compound  space group  method  electron drift mobility in the photodiode [cm2/V·s]  μ_h (photodiode) [cm2/V·s]
Na5BiO5  C2/m  AMSET (on r²SCAN's bands)  47.7  1.1